First-principles data

According to r2SCAN+SOC, C12H11N3OS (P-1, triclinic) has a magnitude of the valence-band spin splitting of 0.00 meV, a k-linear spin-splitting coefficient of the valence band of 0.00 eV Å, a SOC-induced conduction-band spin splitting of 0.00 meV and a conduction-band spin-splitting coefficient α of 0.00 eV Å.

At the r2SCAN+SOC level, the cesium lead zinc bromide Cs2PbZnBr6 (Fm-3m, cubic) shows a magnitude of the valence-band spin splitting of 0.00 meV, a k-linear spin-splitting coefficient of the valence band of 0.00 eV Å, a SOC-induced conduction-band spin splitting of 0.00 meV and a conduction-band spin-splitting coefficient α of 0.00 eV Å.

At the r2SCAN+SOC level, C16H15NO5S (P-1, triclinic) shows a magnitude of the valence-band spin splitting of 0.00 meV, a k-linear spin-splitting coefficient of the valence band of 0.00 eV Å, a SOC-induced conduction-band spin splitting of 0.00 meV and a conduction-band spin-splitting coefficient α of 0.00 eV Å.

According to r2SCAN+SOC, Li3GaSiO5 (Pna2_1, orthorhombic) has a magnitude of the valence-band spin splitting of 0.00 meV and a SOC-induced conduction-band spin splitting of 0.00 meV.

According to r2SCAN+SOC, YHAt2 (P63/mmc) has a magnitude of the valence-band spin splitting of 0.00 meV, a k-linear spin-splitting coefficient of the valence band of 0.00 eV Å, a SOC-induced conduction-band spin splitting of 0.00 meV and a conduction-band spin-splitting coefficient α of 0.00 eV Å.

At the r2SCAN+SOC level, silicon phosphide (P-3m1, trigonal) shows a magnitude of the valence-band spin splitting of 0.00 meV, a k-linear spin-splitting coefficient of the valence band of 0.00 eV Å, a SOC-induced conduction-band spin splitting of 0.00 meV and a conduction-band spin-splitting coefficient α of 0.00 eV Å.

According to r2SCAN+SOC, Cs3LiP2O7 (C222_1, orthorhombic) has a magnitude of the valence-band spin splitting of 4 meV and a SOC-induced conduction-band spin splitting of 0.00 meV.

According to r2SCAN+SOC, the cesium thallium scandium chloride CsTl2ScCl6 (R-3, rhombohedral) has a magnitude of the valence-band spin splitting of 0.00 meV, a k-linear spin-splitting coefficient of the valence band of 0.00 eV Å, a split-off gap in the conduction band of 0.13 eV, a SOC-induced conduction-band spin splitting of 0.00 meV and a conduction-band spin-splitting coefficient α of 0.00 eV Å.

According to r2SCAN+SOC, the strontium zinc molybdenum oxide Sr2ZnMoO6 (C2/m, monoclinic) has a magnitude of the valence-band spin splitting of 0.00 meV, a k-linear spin-splitting coefficient of the valence band of 0.00 eV Å, a SOC-induced conduction-band spin splitting of 0.00 meV and a conduction-band spin-splitting coefficient α of 0.00 eV Å.

According to r2SCAN+SOC, SrSb2O4 (C2/m, monoclinic) has a magnitude of the valence-band spin splitting of 0.00 meV, a k-linear spin-splitting coefficient of the valence band of 0.00 eV Å, a SOC-induced conduction-band spin splitting of 0.00 meV and a conduction-band spin-splitting coefficient α of 0.00 eV Å.

At the r2SCAN+SOC level, HgC4N2H4Cl2 (C2/m, monoclinic) shows a magnitude of the valence-band spin splitting of 0.00 meV, a k-linear spin-splitting coefficient of the valence band of 0.00 eV Å, a SOC-induced conduction-band spin splitting of 0.00 meV and a conduction-band spin-splitting coefficient α of 0.00 eV Å.

At the r2SCAN+SOC level, scheelite-type HfSiO4 (I41/a) shows a magnitude of the valence-band spin splitting of 0.00 meV, a k-linear spin-splitting coefficient of the valence band of 0.00 eV Å, a SOC-induced conduction-band spin splitting of 0.00 meV and a conduction-band spin-splitting coefficient α of 0.00 eV Å.

At the r2SCAN+SOC level, Cs2Rb3IO6 (C2/m) shows a magnitude of the valence-band spin splitting of 0.00 meV, a k-linear spin-splitting coefficient of the valence band of 0.00 eV Å, a SOC-induced conduction-band spin splitting of 0.00 meV and a conduction-band spin-splitting coefficient α of 0.00 eV Å.

According to r2SCAN+SOC, KYGeCl6 (P-31c, trigonal) has a magnitude of the valence-band spin splitting of 0.00 meV, a k-linear spin-splitting coefficient of the valence band of 0.00 eV Å, a SOC-induced conduction-band spin splitting of 0.00 meV and a conduction-band spin-splitting coefficient α of 0.00 eV Å.

According to r2SCAN+SOC, Mg2Zr5O12 (P-1) has a magnitude of the valence-band spin splitting of 0.00 meV, a k-linear spin-splitting coefficient of the valence band of 0.00 eV Å, a SOC-induced conduction-band spin splitting of 0.00 meV and a conduction-band spin-splitting coefficient α of 0.00 eV Å.

At the r2SCAN+SOC level, Rb2SnH4 (P21/m) shows a magnitude of the valence-band spin splitting of 0.00 meV, a k-linear spin-splitting coefficient of the valence band of 0.00 eV Å, a SOC-induced conduction-band spin splitting of 0.00 meV and a conduction-band spin-splitting coefficient α of 0.00 eV Å.

According to r2SCAN+SOC, NaInHfF6 (P-31c) has a magnitude of the valence-band spin splitting of 0.00 meV, a k-linear spin-splitting coefficient of the valence band of 0.00 eV Å, a SOC-induced conduction-band spin splitting of 0.00 meV and a conduction-band spin-splitting coefficient α of 0.00 eV Å.

At the r2SCAN+SOC level, C8H17N5O5Zn (C2) shows a magnitude of the valence-band spin splitting of 0.00 meV and a SOC-induced conduction-band spin splitting of 0.00 meV.

According to r2SCAN+SOC, TlInSiF6 (P3m1, trigonal) has a magnitude of the valence-band spin splitting of 2 meV and a SOC-induced conduction-band spin splitting of 440 meV.

At the r2SCAN+SOC level, Fr2CaI2Cl2 (I4/mmm, tetragonal) shows a magnitude of the valence-band spin splitting of 0.00 meV, a k-linear spin-splitting coefficient of the valence band of 0.00 eV Å, a SOC-induced conduction-band spin splitting of 0.00 meV and a conduction-band spin-splitting coefficient α of 0.00 eV Å.

According to r2SCAN+SOC, Ba2MgAsP (Cmc2_1, orthorhombic) has a magnitude of the valence-band spin splitting of 0.00 meV, a k-linear spin-splitting coefficient of the valence band of 0.18 eV Å and a SOC-induced conduction-band spin splitting of 0.00 meV.

At the r2SCAN+SOC level, the barium strontium calcium telluride BaSr2CaTe4 (P2/m, monoclinic) shows a magnitude of the valence-band spin splitting of 0.00 meV, a k-linear spin-splitting coefficient of the valence band of 0.00 eV Å, a SOC-induced conduction-band spin splitting of 0.00 meV and a conduction-band spin-splitting coefficient α of 0.00 eV Å.

At the r2SCAN+SOC level, Ba2V2TeO10 (Pbca, orthorhombic) shows a magnitude of the valence-band spin splitting of 0.00 meV, a k-linear spin-splitting coefficient of the valence band of 0.00 eV Å, a SOC-induced conduction-band spin splitting of 0.00 meV and a conduction-band spin-splitting coefficient α of 0.00 eV Å.

At the r2SCAN+SOC level, MgGe2Te3 (Immm, orthorhombic) shows a magnitude of the valence-band spin splitting of 0.00 meV, a k-linear spin-splitting coefficient of the valence band of 0.00 eV Å, a SOC-induced conduction-band spin splitting of 0.00 meV and a conduction-band spin-splitting coefficient α of 0.00 eV Å.

According to r2SCAN+SOC, CsRbNaAs (P63mc) has a magnitude of the valence-band spin splitting of 0.00 meV and a SOC-induced conduction-band spin splitting of 0.00 meV.

According to r2SCAN+SOC, strontium magnesium fluoride (I4_1/a, tetragonal) has a magnitude of the valence-band spin splitting of 0.00 meV, a k-linear spin-splitting coefficient of the valence band of 0.00 eV Å, a SOC-induced conduction-band spin splitting of 0.00 meV and a conduction-band spin-splitting coefficient α of 0.00 eV Å.

According to r2SCAN+SOC, BaCaTiO4 (P21/m) has a magnitude of the valence-band spin splitting of 0.00 meV, a k-linear spin-splitting coefficient of the valence band of 0.00 eV Å, a SOC-induced conduction-band spin splitting of 0.00 meV and a conduction-band spin-splitting coefficient α of 0.00 eV Å.

According to r2SCAN+SOC, barium fluorosilicate (R-3m, rhombohedral) has a magnitude of the valence-band spin splitting of 0.00 meV, a k-linear spin-splitting coefficient of the valence band of 0.00 eV Å, a SOC-induced conduction-band spin splitting of 0.00 meV and a conduction-band spin-splitting coefficient α of 0.00 eV Å.

According to r2SCAN+SOC, the nickel platinum sulfide Ni2PtS6 (C2/m, monoclinic) has a magnitude of the valence-band spin splitting of 0.00 meV, a k-linear spin-splitting coefficient of the valence band of 0.00 eV Å, a SOC-induced conduction-band spin splitting of 0.00 meV and a conduction-band spin-splitting coefficient α of 0.00 eV Å.

At the r2SCAN+SOC level, the calcium cadmium oxide Ca4CdO5 (C2/m, monoclinic) shows a magnitude of the valence-band spin splitting of 0.00 meV, a k-linear spin-splitting coefficient of the valence band of 0.00 eV Å, a SOC-induced conduction-band spin splitting of 0.00 meV and a conduction-band spin-splitting coefficient α of 0.00 eV Å.

At the r2SCAN+SOC level, the thallium bismuth magnesium oxide TlBiMg2O6 (R3, rhombohedral) shows a magnitude of the valence-band spin splitting of 7 meV and a SOC-induced conduction-band spin splitting of 0.00 meV.

According to r2SCAN+SOC, C16H14N4 (P-1, triclinic) has a magnitude of the valence-band spin splitting of 0.00 meV, a k-linear spin-splitting coefficient of the valence band of 0.00 eV Å, a SOC-induced conduction-band spin splitting of 0.00 meV and a conduction-band spin-splitting coefficient α of 0.00 eV Å.